{"compound": "diamond cubic Si", "system": "C-Au pair (C_Si–Au_Si)", "method": "HSE06 hybrid DFT", "total magnetization for charge state q = +1 [Bohr magnetons]": 0, "total magnetization for charge state q = 0 [Bohr magnetons]": 1, "total magnetization for charge state q = -1 [Bohr magnetons]": 2}
{"compound": "periclase (MgO)", "system": "Al-Al pair (Al_Mg–Al_Mg)", "method": "HSE06 hybrid DFT", "total magnetization for charge state q = +2 [Bohr magnetons]": 0}
{"compound": "CaF2", "space_group": "Fm-3m", "system": "Na on Ca's site next to interstitial F", "method": "HSE06 hybrid DFT", "total magnetization for charge state q = +1 [Bohr magnetons]": 1, "total magnetization for charge state q = 0 [Bohr magnetons]": 0, "total magnetization for charge state q = -1 [Bohr magnetons]": 1, "total magnetization for charge state q = -2 [Bohr magnetons]": 0}
{"compound": "zinc-blende GaAs", "system": "Sn-Ga pair (Sn_Ga–Ga_As)", "method": "HSE06 hybrid DFT", "remark": "Ga_As–Sn_Ga(0) can rearrange into a lower defect", "total magnetization for charge state q = 0 [Bohr magnetons]": 1}
{"compound": "monoclinic HfO₂", "space_group": "P2₁/c", "system": "Zr incorporated on the Hf sublattice (Zr_Hf)", "method": "HSE06 hybrid DFT", "total magnetization for charge state q = 0 [Bohr magnetons]": 0, "total magnetization for charge state q = -1 [Bohr magnetons]": 1}
{"compound": "zinc-blende InP", "space_group": "F4̄3m", "system": "H-C pair (Hᵢ–C_P)", "method": "HSE06 hybrid DFT", "total magnetization for charge state q = 0 [Bohr magnetons]": 0}
{"compound": "cubic Y₂O₃", "space_group": "Ia3̄", "system": "N-Ge pair (N_O–Ge_Y)", "method": "HSE06 hybrid DFT", "remark": "some electrons of Ge_Y–N_O(-3) may be the host's own", "total magnetization for charge state q = -3 [Bohr magnetons]": 1}
{"compound": "α-quartz SiO₂", "space_group": "P3₂21", "system": "Ga-C pair (Ga_Si–C_Si)", "method": "HSE06 hybrid DFT", "remark": "the host may rearrange around C_Si–Ga_Si(+1)", "total magnetization for charge state q = +1 [Bohr magnetons]": 2}
{"compound": "HfZrO4", "space_group": "Pc", "system": "Sr on Hf's site next to W on Hf's site, an ordered alloy", "method": "HSE06 hybrid DFT", "remark": "some electrons of Sr_Hf–W_Hf(-6) may be the host's own; Sr_Hf–W_Hf(-6) may not be converged", "total magnetization for charge state q = -6 [Bohr magnetons]": 0}
{"compound": "diamond-cubic Ge", "system": "Li-Al pair (Liᵢ–Al_Ge)", "method": "HSE06 hybrid DFT", "total magnetization for charge state q = 0 [Bohr magnetons]": 0}
{"compound": "rhombohedral LaAlO₃", "system": "Ca-Ca pair (Ca_La–Ca_La)", "method": "HSE06 hybrid DFT", "total magnetization for charge state q = -2 [Bohr magnetons]": 0}
{"compound": "α-Al2O3", "space_group": "R-3c", "system": "Ca on Al's site next to Ge on Al's site", "method": "HSE06 hybrid DFT", "remark": "some electrons of Ca_Al–Ge_Al(-3) may be the host's own", "total magnetization for charge state q = -3 [Bohr magnetons]": 1}
{"compound": "tetragonal ZrSiO₄", "space_group": "I4₁/amd", "system": "P-P pair (P_Si–P_Si)", "method": "HSE06 hybrid DFT", "remark": "some electrons of P_Si–P_Si(-4) may be the host's own; P_Si–P_Si(-4) may not be converged", "total magnetization for charge state q = -4 [Bohr magnetons]": 0}
{"compound": "zinc-blende AlAs", "system": "H-Be pair (Hᵢ–Be_Al)", "method": "HSE06 hybrid DFT", "total magnetization for charge state q = 0 [Bohr magnetons]": 0}
{"compound": "zincite (ZnO)", "system": "vacancy-Al pair (V_O–Al_Zn)", "method": "HSE06 hybrid DFT", "total magnetization for charge state q = +3 [Bohr magnetons]": 0, "total magnetization for charge state q = +1 [Bohr magnetons]": 0}
{"compound": "zinc-blende BN", "system": "H-S pair (Hᵢ–S_N)", "method": "HSE06 hybrid DFT", "total magnetization for charge state q = 0 [Bohr magnetons]": 0}
{"compound": "2H-AlN", "system": "Mg-C pair (Mg_Al–C_N)", "method": "HSE06 hybrid DFT", "remark": "C_N–Mg_Al(+5) can rearrange into a lower defect; C_N–Mg_Al(+5) may not be converged", "total magnetization for charge state q = +5 [Bohr magnetons]": 1}
{"compound": "2H-WSe2", "space_group": "P63/mmc", "system": "N on Se's site next to a vacancy of W", "method": "HSE06 hybrid DFT", "total magnetization for charge state q = -2 [Bohr magnetons]": 1, "total magnetization for charge state q = -3 [Bohr magnetons]": 0}
{"compound": "wurtzite BeO", "space_group": "P63mc", "system": "Li on Be's site next to a vacancy of O", "method": "HSE06 hybrid DFT", "remark": "some electrons of Li_Be–v_O(-4) may be the host's own; Li_Be–v_O(-4) has rearranged away from the named sites; Li_Be–v_O(-4) may not be converged", "total magnetization for charge state q = -4 [Bohr magnetons]": 1}
{"compound": "ceria (CeO₂)", "space_group": "Fm3̄m", "system": "vacancy-Sc pair (V_O–Sc_Ce)", "method": "HSE06 hybrid DFT", "remark": "a lower state of Sc_Ce–v_O(0) may be missing", "total magnetization for charge state q = 0 [Bohr magnetons]": 1}
{"compound": "2H-MoS₂", "system": "sulfur–molybdenum divacancy (V_S–V_Mo)", "method": "HSE06 hybrid DFT", "total magnetization for charge state q = 0 [Bohr magnetons]": 0}
{"compound": "monoclinic InGaZnO₄", "space_group": "P2/m", "system": "Sn-Sn pair (Sn_Ga–Sn_Ga), atomically ordered alloy", "method": "HSE06 hybrid DFT", "total magnetization for charge state q = +2 [Bohr magnetons]": 0}
{"compound": "bixbyite In2O3", "space_group": "Ia-3", "system": "C on O's site next to Sn on In's site", "method": "HSE06 hybrid DFT", "remark": "C_O–Sn_In(+7) has rearranged away from the named sites; C_O–Sn_In(+7) may not be converged", "total magnetization for charge state q = +7 [Bohr magnetons]": 0}
{"compound": "zinc-blende ZnS", "space_group": "F4̄3m", "system": "Na-Na pair (Na_Zn–Na_Zn)", "method": "HSE06 hybrid DFT", "total magnetization for charge state q = 0 [Bohr magnetons]": 0, "total magnetization for charge state q = -2 [Bohr magnetons]": 0}
{"compound": "4H-SiC", "system": "vanadium incorporated on the Si sublattice paired with S incorporated on the C sublattice", "method": "HSE06 hybrid DFT", "total magnetization for charge state q = +3 [Bohr magnetons]": 0, "total magnetization for charge state q = +2 [Bohr magnetons]": 1, "total magnetization for charge state q = +1 [Bohr magnetons]": 2, "total magnetization for charge state q = 0 [Bohr magnetons]": 3}
{"compound": "hexagonal GaN", "system": "Sc-P pair (Sc_Ga–P_N)", "method": "HSE06 hybrid DFT", "remark": "P_N–Sc_Ga(+6) can rearrange into a lower defect; P_N–Sc_Ga(+6) may not be converged", "total magnetization for charge state q = +6 [Bohr magnetons]": 0}
{"compound": "cubic GaP", "system": "H-vacancy pair (Hᵢ–V_Ga)", "method": "HSE06 hybrid DFT", "total magnetization for charge state q = 0 [Bohr magnetons]": 2, "total magnetization for charge state q = -1 [Bohr magnetons]": 1, "total magnetization for charge state q = -2 [Bohr magnetons]": 0}
{"compound": "beta-Ga2O3", "space_group": "C2/m", "system": "F on O's site next to interstitial O", "method": "HSE06 hybrid DFT", "remark": "the host may rearrange around F_O–O_i(+1)", "total magnetization for charge state q = +1 [Bohr magnetons]": 0}